Computed values

Al4SiC4 (Pnma), temperature: 900, bands: hse06, carriers: holes, doping: 19 by AMSET without the carriers' screening of phonons (r2SCAN's bands fitted to HSE06's, with spin-orbit coupling) → mobility of holes at 900 K by AMSET 3 cm²/(V s), mobility of holes at 900 K by AMSET along the second-best axis 2 cm²/(V s), share of polar phonons in the pure crystal's scattering of holes at 900 K 90 %, rate at which polar phonons scatter holes in the pure crystal at 900 K 282.3 per ps, mobility with 10¹⁹ holes per cm³ at 900 K by AMSET 3 cm²/(V s), conductivity with 10¹⁹ holes per cm³ at 900 K by AMSET 5 S/cm